TiInN₂ (space group P4/mmm) was studied in GGA-PBEsol (remark: doubtful: the cell and its end members may not have kept one structure), where its energy of mixing ΔE_mix (reference states: TiN and InN, both in space group Fm3̄m) equals 331.5 meV per atom.